W on the Ge site in wurtzite-stannite Cu2ZnGeS4 (1/4 substitution) was studied in HSE, where its computed widest gap near the Fermi level equals 1.329 eV, its computed gap between filled and empty levels equals 1.329 eV, its net spin moment of the cell equals 2 μB and its largest spin moment on one atom equals 1.162 μB. Measurements on undoped Cu2ZnGeS4 (orthorhombic, Pmn21) find a band gap of 2.1 eV.
Within HSE, a neutral In vacancy in InGaB2N4 (I-42m) (32-atom cell) is found to have a computed widest gap near the Fermi level of 0.701 eV, a computed gap between filled and empty levels of 0.000 eV, a net spin moment of the cell of 3 μB and a largest spin moment on one atom of 0.524 μB.
Within HSE, ordered ZnS0.125Se0.875 (R3m, rhombohedral) is found to have a computed widest gap near the Fermi level of 2.445 eV and a computed gap between filled and empty levels of 2.445 eV.
Within HSE, Be on the Si site (site 2 of 2) in SiO2 (Ibam, orthorhombic) (1/12 substitution) is found to have a computed widest gap near the Fermi level of 5.207 eV, a computed gap between filled and empty levels of 1.573 eV, a net spin moment of the cell of 2 μB and a largest spin moment on one atom of 0.724 μB. In the lab, undoped SiO2 (quartz, P3121) shows a band gap of 9.0 eV (approximate).